Computed values

Calculations on Al on In's site in Cu2InAlSe4 (space group I-42m) (in the growth that favours it most) with r2SCAN with HSE06 band edges yield a formation energy E_f of the defect with charge 0 for a Fermi level at the top of the valence band of 0.12 eV.

With DFT-r2SCAN, we obtain for tetragonal HfZn2In (space group #123) an E_form of -0.25 eV atom⁻¹.